DFT results

## boron nitride (BN) [F-43m], carbon–beryllium defect pair (C_N–Be_B)
r2SCAN results
binding energy for Be_B (q = -1) + C_N (q = +1) -> (Be_B–C_N) (q = 0) (> 0 is attractive): 1.31 eV
binding energy for Be_B (q = -1) + C_N (q = 0) -> (Be_B–C_N) (q = -1) (> 0 is attractive): 0.29 eV
binding energy for Be_B (q = -1) + C_N (q = -1) -> (Be_B–C_N) (q = -2) (> 0 is attractive): -1.85 eV

## Co3Mn2Tl [Cmmm]
PET-OMat-S (machine-learned potential) results
lowest zone-center optical phonon frequency (negative if imaginary): 72.66 cm⁻¹

## silicon arsenide (SiAs) [I4mm]
r2SCAN results
lowest zone-center optical phonon frequency (negative if imaginary): 224.0 cm⁻¹
phonon-limited in-plane resistivity ρ_ab at 300 K: 4.201 μΩ-cm
c-axis electron-phonon resistivity at 300 K: 30.17 μΩ-cm
electron-phonon coupling constant λ: 0.325
average distance an electron travels between collisions at 300 K: 20.29 nm

## Hf2N4SrZn [Cmcm]
r2SCAN results
mean Bader basin volume V_Bader of Sr: 15.9 Å3
mean Bader basin volume V_Bader of Zn: 9.3 Å3
mean Bader basin volume V_Bader of Hf: 10.9 Å3
mean Bader basin volume V_Bader of N: 14.2 Å3

## V12RuGe3 [Pmmm]
r2SCAN results
average partial charge on vanadium by Bader partitioning: 0.51 e
average partial charge on ruthenium by Bader partitioning: -1.97 e
average partial charge on germanium by Bader partitioning: -1.40 e

## Hf4N3Zn [P63/mmc]
r2SCAN results
E_f: -1.5 eV/atom

## La2Pd3CuSb4 [P-4m2]
r2SCAN results
unscreened intraband plasma energy: 3.47 eV
smallest principal Drude plasma energy ħω_p: 3.02 eV
first (lowest) plasmon energy: 14.04 eV
absorptance averaged over the solar spectrum in the opaque limit: 46 %
daylight transmission at 10 nm thickness: 26 %
hyperbolic window width: 0.00 eV

## δ-platinum dibismuthide
r²SCAN+rVV10 results
450 nm reflectance: 64 %
550 nm reflectance: 62 %
633 nm reflectance: 60 %
650 nm reflectance: 60 %

## Ba4PdBi8 [Pmm2]
r²SCAN+rVV10 results
Ba 5p electron count per atom (filled states): 6.0
Ba 5p-band center vs. E_F (occupied states): -13.86 eV
Pd 4d electron count per atom (filled states): 9.4
Pd 4d-band center vs. E_F (occupied states): -3.27 eV
Bi 6s electron count per atom (filled states): 1.9
Bi 6s-band center vs. E_F (occupied states): -10.74 eV

## copper chromium diselenide (CuCrSe2) [R3m], (11-20) surface plane, CuCrSe2 termination above CuCrSe2, from the bulk band edges
HSE06 results
surface electron affinity (EA): 4.5 eV

## CaFe4Sn6 [I-42m]
r2SCAN results
orbital-resolved DOS at E_F for Ca 3d (eV⁻¹ per Ca atom): 0.26
orbital-resolved DOS at E_F for Fe 3d (eV⁻¹ per Fe atom): 0.74
orbital-resolved DOS at E_F for Sn 5s (eV⁻¹ per Sn atom): 0.052
orbital-resolved DOS at E_F for Sn 5p (eV⁻¹ per Sn atom): 0.30

## bilayer Fe3S4
r²SCAN+rVV10 results
shear stiffness per unit area: 10.0 GPa/nm
interlayer distance between facing atomic planes: 3.12 Å

## Fe7Pt [I4/mmm]
SevenNet-0 (machine-learned potential) results
single-crystal elastic constant C44: 74.13 GPa
Poisson's ratio (Voigt–Reuss–Hill average): 0.415
longitudinal wave speed c_L in a polycrystal: 5.099 km/s
polycrystalline transverse sound velocity: 1.942 km/s
Θ_D (elastic): 282.9 K

## La2CuZn2 [C2/m]
r2SCAN results
E_f: -0.3 eV/atom

## AlRh3 [I4/mmm]
r2SCAN results
mean Bader basin volume V_Bader of Rh: 16.4 Å3
mean Bader basin volume V_Bader of Al: 5.6 Å3

## Y2Co3Ni [R-3m], (10-11) surface, ending in Y over Co2Ni
r2SCAN results
work function Φ: 2.5 eV

## CNRuTi3 [Amm2]
HISS results
theoretical bandgap energy: 0.0 eV

## Na3O8TcY3 [R-3m]
r2SCAN results
energy offset ΔE to the next same-spin valence band: 0.09 eV

## TaNb6Au [Pm-3]
BEEF-vdW results
remark: doubtful: the average over energy may be far from the value at the Fermi level itself, and can even change the other way
average DOS within approximately ±0.2 eV of the Fermi level: 1.386 states/eV per atom

## Ba2O5Os [Pnma]
r2SCAN results
net magnetic moment μ: 0.0 μB/atom

## La3Si2Zn [Cmcm], element: Zn
r²SCAN+rVV10, harmonic results
frequency of the lowest-lying optic mode at the Brillouin-zone centre (r²SCAN, imaginary taken as negative): 56 cm⁻¹
r2SCAN maximum zone-center phonon frequency without the nonanalytic correction: 345 cm⁻¹
r2SCAN frequency of the softest cell-doubling mode (imaginary shown as negative): 30 cm⁻¹
r2SCAN most negative phonon frequency (0 if no imaginary modes): 0 cm⁻¹
max. phonon freq. (r2SCAN): 345 cm⁻¹
r²SCAN mean phonon frequency: 149 cm⁻¹

## ZrS2 [P63mc], interstitial Zr, in the growth that favours it most
r²SCAN+rVV10 with HSE06 band edges results
remark: further charges may be stable
formation energy at the VBM for charge state +4: -6.24 eV

## La2Ni4Sb3P [P-4m2]
r2SCAN results
unscreened intraband plasma energy: 3.53 eV
smallest principal Drude plasma energy ħω_p: 2.50 eV
first (lowest) plasmon energy: 15.45 eV
absorptance averaged over the solar spectrum in the opaque limit: 47 %
daylight transmission at 10 nm thickness: 29 %
hyperbolic window width: 0.00 eV

## K3LiS6U2 [C2/m]
r²SCAN+rVV10 results
bandgap calculated with spin–orbit coupling (SOC): 0.12 eV